DFT results

| Formula | Symmetry | Case | Theory | Remark | ΔHf (EF = E_VBM + Eg/2) [eV] |
|---|---|---|---|---|---|
| alpha-As2Te3 | C2/m | I on Te's site, site 4i at 0.28 0 0.34, in the growth that favours it most | r²SCAN+rVV10 with HSE06 band edges | further charges may be stable | 1.29 |
| CuScHfS4 | Imma | Zr on Sc's site, in the growth that favours it most | r²SCAN with HSE06 band edges | further charges may be stable; Its formation energy is below zero at every Fermi level, so either the crystal takes up this defect in bulk, or a competing phase that would limit it isn't listed | -0.59 |
| Ag2CdGeTeSe3 | Cm | Li incorporated on the Cd sublattice (Li_Cd), in the growth limit that most favours this defect | r²SCAN+rVV10 with HSE06 band edges | - | 0.30 |
| Li4TaNb3O12 | R3 | interstitial H atom (H_i), in the growth limit that most favours this defect | r²SCAN with HSE06 band edges | - | -0.10 |